{"formula": "Zr3Co6Ga2", "sg": "Im-3m", "xc": "r²SCAN", "magnetic moment on the zirconium atom [Bohr magnetons]": -0.09, "magnetic moment on the cobalt atom [Bohr magnetons]": 1.37}
{"formula": "La2SnSe", "sg": "I4_1/amd", "case": "temperature: 300, grain: 1", "xc": "HSE06", "HSE06-BTE ratio of four-phonon to total scattering for heat-conducting modes at T = 300 K [%]": 15.1, "thermal-conductivity-weighted median phonon mean free path at 300 K from HSE06 BTE calculations [nm]": 42.4}
{"formula": "LiVF5", "sg": "C2/c", "xc": "r²SCAN", "remark": "the magnetic order is undecided", "largest atom-resolved magnetic moment [Bohr magnetons]": 0.76, "magnetic polarization J [T]": 0.14, "magnetic energy difference ΔE = E_other − EFM (lowest-energy other order) [meV per magnetic atom]": 4}
{"formula": "(101)-oriented Ag2InBSe4 surface", "sg": "I-4", "case": "Ag termination above Se, from the bulk band edges", "xc": "HSE06", "surface IP [eV]": 5.77}
{"formula": "Ti2Al", "sg": "P6_3/mmc", "xc": "r²SCAN", "modulus of elasticity in shear [GPa]": 75.6, "modulus of elasticity in tension [GPa]": 188, "Poisson coefficient": 0.24, "ρ [g/cm3]": 4.13, "modulus of hydrostatic compression [GPa]": 122, "AU": 0.17}
{"formula": "ferrous aluminate", "sg": "Imma", "xc": "r2SCAN+U", "CBM effective mass [mₑ]": 0.41}
{"formula": "Ti2VIr", "sg": "P4_2/mmc", "xc": "r²SCAN", "average Bader volume per Ti atom [Å3]": 10.7, "average Bader volume per V atom [Å3]": 12.0, "average Bader volume per Ir atom [Å3]": 25.9}
{"formula": "Y6Ni2Zn", "sg": "Immm", "xc": "r²SCAN", "partial DOS of Y 4d states at EF per eV and Y atom": 0.91, "partial DOS of Ni 3d states at EF per eV and Ni atom": 0.35, "partial DOS of Zn 3d states at EF per eV and Zn atom": 0.013}
{"formula": "CaAl2SiO6", "sg": "Cc", "xc": "r²SCAN", "Ca-site Vzz [×10²¹ V/m²]": 4.03, "Ca-site field-gradient asymmetry parameter": 0.48, "modulus of the calcium nuclear quadrupole coupling e²Qq/h [MHz]": 3.97, "highest Ca NQR frequency [MHz]": 0.830, "Si-site Vzz [×10²¹ V/m²]": -4.08, "Si-site field-gradient asymmetry parameter": 0.28}
{"formula": "scandium tungstate", "sg": "P2/c", "xc": "r²SCAN", "NN W–O separation [Å]": 1.76, "NN Sc–O separation [Å]": 2.05}
{"formula": "ErPt6Ga", "sg": "P4/mmm", "xc": "r²SCAN", "remark": "4f moments left out", "total magnetic moment per atom [μB per atom]": 0.00}
{"formula": "Cd(SH)Br", "sg": "P63mc", "case": "(0001) surface", "xc": "r2SCAN+rVV10", "surface energy σ [J/m^2]": 0.28}
{"formula": "thallium lead triiodide", "sg": "Cmcm", "xc": "r2SCAN with spin–orbit coupling", "Seebeck coefficient α at 900 K without doping [μV/K]": -611}
{"formula": "C14N2H6SeS", "sg": "P1", "xc": "r2SCAN+D3(BJ)", "longest Se–neighbour distance in the first coordination sphere [Å]": 1.913}
{"formula": "CsFeF3", "sg": "C2/c", "xc": "r2SCAN+U", "phonon free energy Fph(50 K) [meV atom⁻¹]": 37, "phonon free energy Fph(100 K) [meV atom⁻¹]": 33, "phonon free energy Fph(200 K) [meV atom⁻¹]": 16, "phonon free energy Fph(298 K) [meV atom⁻¹]": -12, "phonon free energy Fph(600 K) [meV atom⁻¹]": -138, "phonon free energy Fph(1000 K) [meV atom⁻¹]": -363}
{"formula": "MgFeRhO4", "sg": "P4_122", "xc": "r2SCAN+U", "root-mean-square displacement of oxygen along the c axis at 298 K [Å]": 0.070, "square root of the mean-square displacement (MSD) of O along an axis normal to c at 298 K [Å]": 0.070}
{"formula": "divanadium pentoxide", "sg": "Pnma", "case": "native oxygen interstitial", "xc": "r2SCAN+rVV10 with HSE06 band edges", "trap level Et − Ev (4+/2+) [eV]": 0.35, "trap depth Ec − Et (4+/2+) [eV]": 3.21, "trap level Et − Ev (2+/0) [eV]": 2.24, "trap depth Ec − Et (2+/0) [eV]": 1.32, "trap level Et − Ev (0/2−) [eV]": 3.53, "trap depth Ec − Et (0/2−) [eV]": 0.04}
{"formula": "Mg2AgGaSe4", "sg": "I-42m", "xc": "HISS", "theoretical electronic band gap [eV]": 2.94}
{"formula": "SrCo2Fe(PO4)3", "sg": "Imma", "case": "at 600 K", "xc": "r2SCAN+U", "lattice contribution to the thermal conductivity parallel to a [W/m·K]": 2.0, "lattice thermal conductivity along the b axis [W/m·K]": 2.1, "lattice thermal conductivity along the c axis [W/m·K]": 2.5}
{"formula": "Na3Ag3ZnF8", "sg": "R-3m", "xc": "r²SCAN", "theoretical minimum direct energy gap [eV]": 2.27}
{"formula": "KAu2PSe4", "sg": "I222", "xc": "r2SCAN+D3(BJ)", "theoretical electronic band gap [eV]": 1.54}
{"formula": "MgCoTi(PO4)3", "sg": "R3c", "xc": "r2SCAN+U", "spacing between the uppermost valence band and the next one of like spin [eV]": 0.03}
{"formula": "YNi2Si3", "sg": "I4/mmm", "xc": "r²SCAN", "K0 [GPa]": 141}
{"formula": "RbGa3(SeO3)2F6", "sg": "P63mc", "case": "at 300 K", "xc": "r²SCAN", "cutoff frequency for 50% of the phonon heat transport in 100 nm grains [cm^-1]": 68, "cutoff frequency for 90% of the phonon heat transport in 100 nm grains [cm^-1]": 322}
{"formula": "brownmillerite Sr2In2O5", "xc": "r²SCAN", "CBM effective mass [mₑ]": 0.33}
{"formula": "Bi7Ta3O18", "sg": "P1", "case": "electrons as charge carriers", "xc": "r2SCAN with spin–orbit coupling", "Seebeck coefficient at 300 K and a carrier concentration of 1e+18 cm⁻³ [μV/K]": -516, "Seebeck coefficient at 300 K and a carrier concentration of 1e+19 cm⁻³ [μV/K]": -320, "Seebeck coefficient at 300 K and a carrier concentration of 1e+20 cm⁻³ [μV/K]": -143, "Seebeck coefficient at 300 K and a carrier concentration of 1e+21 cm⁻³ [μV/K]": -22}
{"formula": "Cd4Bi6O13", "sg": "Amm2", "case": "keeping the Ca4Bi6O13 lattice", "xc": "r²SCAN", "static dielectric constant": 28.1}
{"formula": "(111)-oriented V3Te surface", "sg": "Pm-3n", "case": "half a plane of V termination above Te", "xc": "r²SCAN", "work function Φ [eV]": 3.80}
{"formula": "gallium orthovanadate", "sg": "I-4", "xc": "HSE06", "total magnetic moment per atom [μB per atom]": 0.00}
{"formula": "Pb2CdO2IBr", "sg": "Cm", "xc": "r2SCAN+rVV10", "hole effective mass at 9° from the normal to the bc plane [mₑ]": 0.74, "hole effective mass mh* at 9° from [001] [mₑ]": 1.8, "m*h,b [mₑ]": 2.1}
{"formula": "Sc4Fe3Al16", "sg": "P4/mmm", "xc": "r²SCAN", "partial DOS of Sc 3d states at EF per eV and Sc atom": 0.46, "partial DOS of Fe 3d states at EF per eV and Fe atom": 0.86, "partial DOS of Al 3p states at EF per eV and Al atom": 0.18}
{"formula": "Sc4AgInGa2", "sg": "R-3m", "xc": "r²SCAN", "remark": "metallic, and in good metals electrons carry most of the heat", "bulk modulus divided by modulus of rigidity": 2.53, "longitudinal wave velocity [km/s]": 4.72, "shear-wave speed cs [km/s]": 2.40, "average sound speed v_avg [km/s]": 2.69, "ΘD [K]": 295, "κ_min [W/m·K]": 0.72}